Computed values

Compound, Symmetry, System, Functional, Remark, Substitution energy [eV]
2H-MoTe2, -, "K-on-Mo substitution, 1 in 8", rVV10, -, 2.8
Al8P2As3Sb3, Cm, "Se substituting for Sb (site 1 of 3), 1 in 12", PBEsol, doubtful, -0.6
In1 Sr2, P31m, "Ag-on-In substitution (6-fold site), 1 in 9", PBEsol, -, 0.4
Cd4 Se1 Te4 Zn1, I-4m2, "Ga-on-Cd substitution (next to 4 Te), 1 in 20", r2SCAN, doubtful, 1.2